Calculated properties

PET-OMAD-S (machine-learned potential) predicts that Au4InSn (R3, No. 146) has a unit-cell volume (hexagonal axes) of 350.4 Å³ and a number of formula units Z of 3.
r2SCAN gives SnAsO4 (I-4m2, No. 119) a volume of the conventional unit cell (Z = 2) of 154.1 Å³ and a volume per atom of 12.84 Å³.